Computed values

crystal  space group  system  functional  result
LaNiIrSnP  P4/nmm, No. 129  -  r2SCAN  unscreened free-carrier plasma energy ħω_p 3.43 eV; minimum Drude plasma frequency over polarization directions 3.21 eV; lowest plasmon energy 15.47 eV; solar-weighted absorptance of an optically thick sample 50 %; visible transmittance T_vis at a film thickness of 10 nm 23 %; energy width ΔE of the hyperbolic window 0.00 eV
C7H5Br2NO2  P-1  -  r2SCAN+rVV10  ΔHf -0.13 eV per atom
(1 0 0) CuIr2O6 surface  P42/mnm, No. 136  top layer 3 O, then CuIr2  r2SCAN  E_surf 1.72 J/m^2
SrCa2YRh  P4/mmm  -  r2SCAN  abs(CQ) for Ca 4.69 MHz; max. NQR freq. (Ca) 1.00 MHz; electric field gradient Vzz at Y -9.04 ×10²¹ V/m²; (Vxx − Vyy)/Vzz at the Y site 0.00; electric field gradient Vzz at Rh 11.0 ×10²¹ V/m²; (Vxx − Vyy)/Vzz at the Rh site 0.00